Calculated properties

| compound | functional | unit-cell volume (Z = 2) [Å³] |
|---|---|---|
| beta-tin-type InSb | PET-OMAD-S (machine-learned potential) | 106.8 |